Simulation summary

compound, space group, case, method, remark, result, measured
Pt₂ZnAl, P4/mmm, -, r²SCAN, -, mean Bader basin volume (Pt) 20.8 Å³; mean Bader basin volume (Zn) 10.9 Å³; mean Bader basin volume (Al) 4.5 Å³, -
Ag₃Au₂, Immm, -, r²SCAN, -, bulk modulus 123 GPa, -
(100)-oriented CdHgSSe surface, Pmn2₁, 4.2-Å-thick slab, HISS, doubtful: it includes the strain energy of another functional's geometry, surface energy 0.21 J/m2, -
TmBi2O4Cl, P4/mmm, -, r²SCAN, -, electron mass (in the ab plane) 0.25 m_e; electron mass (along c) 0.43 m_e, -
NaTlBaCl6, P312, -, r2SCAN+rVV10, -, energy above hull 43 meV/atom; cohesive energy 3.37 eV/atom; density 3.56 g/cm³; formation energy with spin-orbit coupling -1.852 eV/atom, -
Sr₆PN, C2/m, -, r2SCAN+rVV10, -, mean Bader charge (P) -2.18 e; mean Bader charge (N) -2.08 e, -
Fm-3m CsF(110) on I-42d CuInSe2(110), -, -, r2SCAN+rVV10, -, work of separation 0.612 J/m²; shortest distance across 2.11 Å; interface dipole -2.28 eV, -
LaMn₆As₄, P6̄m2, -, r²SCAN, -, states at the Fermi level per eV per atom of its element (La 5d) 0.30; states at the Fermi level per eV per atom of its element (La 4f) 0.068; states at the Fermi level per eV per atom of its element (Mn 3d) 0.45; states at the Fermi level per eV per atom of its element (As 4s) 0.011; states at the Fermi level per eV per atom of its element (As 4p) 0.11, -
Na₂SnGe₂O₆(OH)₂, P1̄, -, r²SCAN, -, hole mass (at 19° from b) 7.6 m_e; hole mass (at 21° from [1−10]) 16 m_e, -
zirconium silicate (ZrSiO₄), I4₁/amd, "Niᵢ migration, zircon-type, +2 charge state, unpaired electrons: 2", HSE06, -, migration barrier (along [0 0 1]) 0.74 eV, -
double perovskite Ba₂YBiO₆, Fm3̄m, -, HSE06, -, electronic permittivity 4.05; refractive index 2.01; birefringence 0.000; reflectance below the gap 0.113; electronic polarisability 19.2 Å³ per formula unit, -
(201)-oriented Mo₄Zn₃Al₈Si surface, P4/mmm, -, r²SCAN, -, surface energy 1.68 J/m2, -
(100)-oriented cubic nickel oxide surface, -, -, r2SCAN+U+rVV10, -, surface ionization energy 5.24 eV, NiO (Fm-3m): surface ionisation energy = 5.4 eV
RbCl(110) (Fm3̄m)/RbLaO₂(101̄4) (R3̄m) interface, -, -, r2SCAN+rVV10, -, work of separation 0.332 J/m²; shortest distance across 2.93 Å; interface dipole 0.358 eV, -
MnCu₅Au₆, P2/m, -, r²SCAN, -, mean Bader basin volume (Mn) 10.6 Å³; mean Bader basin volume (Cu) 11.2 Å³; mean Bader basin volume (Au) 18.6 Å³, -
ScMgTi₂N, P4/mmm, -, r²SCAN, -, permittivity at 633 nm (ε1) 2.4; permittivity at 633 nm (ε2) 19, -